First-principles data

When electrons in the conduction band of chalcopyrite BeSnAs₂ is calculated with HSE06 with spin–orbit coupling, the S (900 K, doping 1e+18 cm⁻³) is -643 μV K⁻¹, the S (900 K, doping 1e+19 cm⁻³) is -448 μV K⁻¹, the S (900 K, doping 1e+20 cm⁻³) is -265 μV K⁻¹ and the S (900 K, doping 1e+21 cm⁻³) is -137 μV K⁻¹. When p-type carriers in C₇H₂Ag₂O₆ (C2/c, #15) is calculated with HSE06 with spin–orbit coupling, the S (900 K, doping 1e+18 cm⁻³) is 736 μV K⁻¹, the S (900 K, doping 1e+19 cm⁻³) is 538 μV K⁻¹, the S (900 K, doping 1e+20 cm⁻³) is 340 μV K⁻¹ and the S (900 K, doping 1e+21 cm⁻³) is 153 μV K⁻¹. We ran r²SCAN with spin–orbit coupling on electrons in the conduction band of K₃NaP₂O₆F₂ (P3̄m1, #164) and found that its S (900 K, doping 1e+18 cm⁻³) is -555 μV K⁻¹, its S (900 K, doping 1e+19 cm⁻³) is -358 μV K⁻¹ and its S (900 K, doping 1e+20 cm⁻³) is -173 μV K⁻¹. When p-type carriers in LuAgSi (P6̄2m, #189) is calculated with r²SCAN with spin–orbit coupling (remark: The undoped crystal's own electrons and holes change the coefficient by 10 μV/K or more up to 10²¹ per cm³ at 300 K, up to 10²¹ at 600 K and up to 10²¹ at 900 K, and the second set's often at heavier doping and lower temperature too. Those values, of which some even have their sign reversed, hang on the overlap, and on giving electrons and holes the same relaxation time. r2SCAN can close a real gap. HSE06 gives these bands no gap), the S (900 K, doping 1e+18 cm⁻³) is -3 μV K⁻¹, the S (900 K, doping 1e+19 cm⁻³) is -2 μV K⁻¹, the S (900 K, doping 1e+20 cm⁻³) is 2 μV K⁻¹ and the S (900 K, doping 1e+21 cm⁻³) is 45 μV K⁻¹. We ran HSE06 with spin–orbit coupling on holes in KBiO2 (C2/c) and found that its S (900 K, doping 1e+18 cm⁻³) is 733 μV K⁻¹, its S (900 K, doping 1e+19 cm⁻³) is 535 μV K⁻¹, its S (900 K, doping 1e+20 cm⁻³) is 339 μV K⁻¹ and its S (900 K, doping 1e+21 cm⁻³) is 157 μV K⁻¹. When p-type carriers in enargite Cu₃AsS₄ is calculated with r²SCAN with spin–orbit coupling (remark: The undoped crystal's own electrons and holes change the coefficient by 10 μV/K or more up to 10¹⁸ per cm³ at 300 K, up to 10²⁰ at 600 K and up to 10²⁰ at 900 K, and the second set's often at heavier doping and lower temperature too. Those values, of which some even have their sign reversed, hang on the gap, and on giving electrons and holes the same relaxation time. r2SCAN usually makes a gap too narrow. HSE06 gives these bands a gap of 0.94 eV), the S (900 K, doping 1e+18 cm⁻³) is -29 μV K⁻¹, the S (900 K, doping 1e+19 cm⁻³) is -6 μV K⁻¹, the S (900 K, doping 1e+20 cm⁻³) is 167 μV K⁻¹ and the S (900 K, doping 1e+21 cm⁻³) is 150 μV K⁻¹. When p-type carriers in scandium oxysulphide (P3̄m1, #164) is calculated with HSE06 with spin–orbit coupling, the S (900 K, doping 1e+18 cm⁻³) is 718 μV K⁻¹, the S (900 K, doping 1e+19 cm⁻³) is 520 μV K⁻¹, the S (900 K, doping 1e+20 cm⁻³) is 323 μV K⁻¹ and the S (900 K, doping 1e+21 cm⁻³) is 132 μV K⁻¹. We ran HSE06 with spin–orbit coupling on holes in Mg3CrN4 (Pmn21) and found that its S (900 K, doping 1e+18 cm⁻³) is 819 μV K⁻¹, its S (900 K, doping 1e+19 cm⁻³) is 620 μV K⁻¹, its S (900 K, doping 1e+20 cm⁻³) is 423 μV K⁻¹ and its S (900 K, doping 1e+21 cm⁻³) is 232 μV K⁻¹. We ran HSE06 with spin–orbit coupling on electrons in the conduction band of MgBeSe₂ (Cm, #8) and found that its S (900 K, doping 1e+18 cm⁻³) is -637 μV K⁻¹, its S (900 K, doping 1e+19 cm⁻³) is -439 μV K⁻¹, its S (900 K, doping 1e+20 cm⁻³) is -246 μV K⁻¹ and its S (900 K, doping 1e+21 cm⁻³) is -86 μV K⁻¹. We ran HSE06 with spin–orbit coupling on electrons in the conduction band of Y₃AlC (Pm3̄m, #221) and found that its S (900 K, doping 1e+18 cm⁻³) is -23 μV K⁻¹, its S (900 K, doping 1e+19 cm⁻³) is -24 μV K⁻¹, its S (900 K, doping 1e+20 cm⁻³) is -39 μV K⁻¹ and its S (900 K, doping 1e+21 cm⁻³) is -72 μV K⁻¹. We ran HSE06 with spin–orbit coupling on p-type carriers in colquiriite-type LiCaGaF₆ (remark: The holes are so heavy that they may hop rather than move in bands, which the calculation assumes) and found that its S (900 K, doping 1e+18 cm⁻³) is 988 μV K⁻¹, its S (900 K, doping 1e+19 cm⁻³) is 790 μV K⁻¹, its S (900 K, doping 1e+20 cm⁻³) is 591 μV K⁻¹ and its S (900 K, doping 1e+21 cm⁻³) is 393 μV K⁻¹. When electrons in the conduction band of RbBe₂F₅ (C2, #5) is calculated with r²SCAN with spin–orbit coupling, the S (900 K, doping 1e+18 cm⁻³) is -568 μV K⁻¹, the S (900 K, doping 1e+19 cm⁻³) is -370 μV K⁻¹ and the S (900 K, doping 1e+20 cm⁻³) is -183 μV K⁻¹.